rhombohedral Pt₂Te₃(0001)/orthorhombic SrSi₆N₈(010) by r²SCAN+rVV10 with HSE06 band edges (remark: this method failed a lab check: a barrier's change between two metals on one substrate) → n-type Schottky barrier 2.66 eV, p-type Schottky barrier 1.78 eV
cubic LaNi₂(110)/cubic HfO₂(110) by r²SCAN+rVV10 with HSE06 band edges (remark: this method failed a lab check: a barrier's change between two metals on one substrate) → n-type Schottky barrier 1.52 eV, p-type Schottky barrier 3.92 eV
BeTe(110)/MoSi₂ interface by r²SCAN with HSE06 band edges (remark: this method failed a lab check: a barrier's change between two contacts on one III–V crystal; this method failed a lab check: a barrier's change between two nitrides or other such compounds on Si or Ge) → n-type Schottky barrier 1.79 eV, p-type Schottky barrier 0.620 eV
NiAl(110) on SnO₂(100) (rutile type) by r²SCAN+rVV10 with HSE06 band edges (remark: the interface didn't stay intact) → n-type Schottky barrier -0.77 eV
ZnO(0001)/LaPd₅ interface by r²SCAN with HSE06 band edges (remark: this method failed its lab check) → n-type Schottky barrier -1.46 eV, p-type Schottky barrier 3.96 eV
TiSi₂(010) (Cmcm)/cubic InP(110) by r²SCAN+rVV10 with HSE06 band edges (remark: this method failed a lab check: a barrier's change between two metals on one substrate) → n-type Schottky barrier 0.446 eV, p-type Schottky barrier 0.936 eV
α-Ti₂Se(100)/hexagonal CdS(11-20) by r²SCAN+rVV10 with HSE06 band edges (remark: this method failed a lab check: a barrier's change between two metals on one substrate) → n-type Schottky barrier -0.191 eV, p-type Schottky barrier 2.38 eV
orthorhombic PtGe₂(010)/rhombohedral AgInO₂(01-12) by r²SCAN+rVV10 with HSE06 band edges (remark: this method failed a lab check: a barrier's change between two metals on one substrate) → n-type Schottky barrier -0.02 eV, p-type Schottky barrier 1.64 eV
AlB2-type ThNi₂(10-10)/tetragonal SnO₂(100) by r²SCAN+rVV10 with HSE06 band edges (remark: this method failed a lab check: a barrier's change between two metals on one substrate) → n-type Schottky barrier -0.52 eV, p-type Schottky barrier 3.37 eV
Fm-3m ErSb(100) on Fm-3m SrPo(100) by r²SCAN+rVV10 with HSE06 band edges (remark: this method failed a lab check: a barrier's change between two metals on one substrate; 4f levels left out) → n-type Schottky barrier 1.24 eV
SiGe(110)/Hf₂Au interface by r²SCAN with HSE06 band edges (remark: this method failed its lab check) → n-type Schottky barrier 0.42 eV, p-type Schottky barrier 0.61 eV
ZnO(0001)/TiCr₂ interface by r²SCAN with HSE06 band edges (remark: this method failed its lab check) → n-type Schottky barrier -1.07 eV, p-type Schottky barrier 3.57 eV
Al(111) on NaF(110) (rock salt type) by r²SCAN+rVV10 with HSE06 band edges → n-type Schottky barrier 1.78 eV
ML GaTe contacted by RhTe₂ by r²SCAN+rVV10 with HSE06 band edges (remark: this method failed a lab check: a barrier's change between two contacts, against spectra) → n-type Schottky barrier 1.03 eV, p-type Schottky barrier 1.09 eV
Fm-3m ErAs(100) on C2/m As2Te3(100) by r²SCAN+rVV10 with HSE06 band edges (remark: this method failed a lab check: a barrier's change between two metals on one substrate; 4f levels left out) → n-type Schottky barrier 0.03 eV, p-type Schottky barrier 0.63 eV
rhombohedral Sb(01-15)/cubic GaAs(100) by r²SCAN+rVV10 with HSE06 band edges (remark: this method failed a lab check: a barrier's change between two metals on one substrate) → n-type Schottky barrier 0.64 eV, p-type Schottky barrier 0.66 eV [measured: Sb on GaAs: Schottky barrier for electrons 0.86 eV (300 K), Schottky barrier for holes 0.47 eV (p-type, 1.2 ML Ga interlayer)]
body-centered tetragonal In(101)/orthorhombic AlInN₂(100) [wurtzite (11-20)], lattice match 3 by r²SCAN+rVV10 with HSE06 band edges (remark: this method failed a lab check: a barrier's change between two metals on one substrate) → n-type Schottky barrier 0.679 eV, p-type Schottky barrier 1.84 eV
monolayer MoSSe (Se side down) on Zn(10-10) by r²SCAN+rVV10 with HSE06 band edges (remark: this method failed a lab check: a barrier's change between two contacts, against spectra) → n-type Schottky barrier 0.817 eV, p-type Schottky barrier 1.13 eV
trigonal Ta₂C(01-11)/cubic C(100) by r²SCAN+rVV10 with HSE06 band edges (remark: this method failed a lab check: a barrier's change between two metals on one substrate) → n-type Schottky barrier 4.18 eV, p-type Schottky barrier 1.13 eV
body-centered tetragonal In(001)/tetragonal ZrO₂(001) by r²SCAN+rVV10 with HSE06 band edges (remark: this method failed a lab check: a barrier's change between two metals on one substrate) → n-type Schottky barrier 0.94 eV, p-type Schottky barrier 4.76 eV
hexagonal TaB₂(0001)/tetragonal AlGaAs₂(100) [zincblende (110)], lattice match 2 by r²SCAN+rVV10 with HSE06 band edges (remark: this method failed a lab check: a barrier's change between two metals on one substrate) → n-type Schottky barrier 0.476 eV, p-type Schottky barrier 1.27 eV
fcc Rh(110)/rhombohedral RbNdSe₂(0001) by r²SCAN+rVV10 with HSE06 band edges (remark: this method failed a lab check: a barrier's change between two metals on one substrate; 4f levels left out) → n-type Schottky barrier 2.43 eV, p-type Schottky barrier 0.08 eV
amorphous Si₀.₇Mg₀.₃O₁.₀₃N₀.₄₄/ML MoS₂ stack by r²SCAN with hybrid band edges (remark: a learned potential made the glass; this method failed its lab check) → barrier height for electrons going from MoS₂ to Si₀.₇Mg₀.₃O₁.₀₃N₀.₄₄ 2.548 eV, barrier height for holes going from MoS₂ to Si₀.₇Mg₀.₃O₁.₀₃N₀.₄₄ 1.61 eV
α-Ga₂O₃(0001)/LaGa₂ interface by r²SCAN with HSE06 band edges (remark: this method failed its lab check) → n-type Schottky barrier 0.59 eV, p-type Schottky barrier 4.03 eV